DFT results

1. monoclinic CsCN₅O₂ (Cc, monoclinic): HSE06 conventional cell volume (36 atoms) 642.3 Å³, volume per atom 17.84 Å³
2. SrBiO2Br (Cmcm): LDA conventional cell volume 401.8 Å³, number of atoms in the cell 20, volume per atom 20.09 Å³
3. tetragonal SrLaAl₂O₆ (P4/mmm, tetragonal): SevenNet-l3i5 (machine-learned potential) conventional cell volume 112.4 Å³, number of atoms in the cell 10
4. tetragonal LaBiTi₂O₆ (P4/mmm, tetragonal): PBEsol conventional cell volume 121.0 Å³, number of formula units Z 1, volume per atom 12.10 Å³
5. PtPdNi2 (Pmmm): MACE-MPA-0 (machine-learned potential) conventional cell volume (Z = 1) 53.22 Å³
6. B1 aluminum nitride: PET-OMAD-S (machine-learned potential) conventional cell volume 66.28 Å³, number of formula units Z 4
7. trigonal ZrTaSnSe₆ (P3m1, trigonal): LDA conventional cell volume 204.8 Å³, number of formula units Z 1
8. tetragonal TlCu₁₅Zn₈Sn₈S₃₂ (P4̄, tetragonal): r2SCANh conventional cell volume (Z = 1) 1300 Å³
9. rhombohedral ThRuH₆ (R3̄m, rhombohedral): r2SCAN conventional cell volume (hexagonal axes) 205.0 Å³, number of atoms in the cell 24, volume per atom 8.540 Å³
10. cubic ZrMoV₄ (F4̄3m, cubic): AM05 conventional cell volume (Z = 4) 356.9 Å³
11. cubic ordered Mg₀.₇₅Zn₀.₂₅O (Pm3̄m, cubic): PBE+D3 conventional cell volume 77.84 Å³, number of atoms in the cell 8, volume per atom 9.730 Å³
12. In4Al2PSb5 (P3m1): LDA conventional cell volume (Z = 1) 364.4 Å³
13. Mg2Ag8Al (Immm): r2SCAN conventional cell volume 389.6 Å³, number of atoms in the cell 22, volume per atom 17.71 Å³
14. monoclinic thallium bismuth telluride (C2/m, monoclinic): PBE conventional cell volume 289.1 Å³, number of formula units Z 2, volume per atom 36.13 Å³
15. monoclinic Sr₇ZnTi₁₂O₃₂ (Cm, monoclinic): HSE06 conventional cell volume 1375 Å³, number of formula units Z 2
16. tetragonal Mg₂PbZnSe₄ (I4̄2m, tetragonal): r2SCAN conventional cell volume 449.7 Å³, number of formula units Z 2
17. rhombohedral ordered ZnS₀.₂Se₀.₆Te₀.₂ (R3m, rhombohedral): r2SCAN conventional cell volume (hexagonal axes) 575.5 Å³, number of atoms in the cell 30, volume per atom 19.18 Å³
18. tetragonal Ga₃Al₂Sb₅ (I4̄m2, tetragonal): LDA conventional cell volume 560.7 Å³, number of formula units Z 2, volume per atom 28.03 Å³
19. monoclinic Te₄AsP₃S₂ (Cm, monoclinic): LDA conventional cell volume (20 atoms) 451.2 Å³
20. tetragonal Hf₂ZrSb (I4̄, tetragonal): r2SCAN conventional cell volume (32 atoms) 720.3 Å³
21. cubic TaGe (F4̄3m, cubic): LDA conventional cell volume (8 atoms) 188.1 Å³
22. monoclinic Ge₆SSe₅ (P2/m, monoclinic): SevenNet-l3i5 (machine-learned potential) conventional cell volume (12 atoms) 270.1 Å³
23. monoclinic Ba₅Si₄ (C2/m, monoclinic): r2SCAN conventional cell volume (Z = 2) 604.8 Å³, volume per atom 33.60 Å³
24. cubic Fe₄Co₄Al₅Si₃ (P4̄3m, cubic): r2SCAN conventional cell volume (16 atoms) 172.5 Å³, volume per atom 10.78 Å³
25. tetragonal HfNbO₄ (P4̄m2, tetragonal): SevenNet-0 (machine-learned potential) conventional cell volume (6 atoms) 67.46 Å³
26. trigonal CSi₇ (P3m1, trigonal): GFN1-xTB (tight binding) conventional cell volume 154.3 Å³, number of atoms in the cell 8
27. hexagonal YHf₃N₂ (P6₃/mmc, hexagonal): LDA conventional cell volume (Z = 2) 186.2 Å³, volume per atom 15.52 Å³
28. K2NiF4-type rubidium tetrachlorocadmate: MACE-MPA-0 (machine-learned potential) conventional cell volume 467.2 Å³, number of atoms in the cell 14, volume per atom 33.37 Å³
29. triclinic C₆H₈O₄Se₂ (P1̄, triclinic): r2SCAN+rVV10 conventional cell volume (20 atoms) 223.8 Å³
30. tetragonal RaBa₂WO₆ (I4/m, tetragonal): r2SCAN conventional cell volume 347.2 Å³, number of formula units Z 2
31. cubic double perovskite barium iron molybdate: r2SCAN conventional cell volume (40 atoms) 524.4 Å³
32. tetragonal HfVO₄ (I4₁md, tetragonal): r2SCAN+U conventional cell volume 269.8 Å³, number of atoms in the cell 24